{"compound": "SiC", "space_group": "Amm2", "method": "r²SCAN", "cell volume [Å³]": 174.6, "number of formula units Z": 8}
{"compound": "Mn₂ZrSnO₆", "space_group": "R3", "method": "GGA-PBE", "remark": "not the ground state", "cell volume (hexagonal axes) [Å³]": 368.9, "number of formula units Z": 3}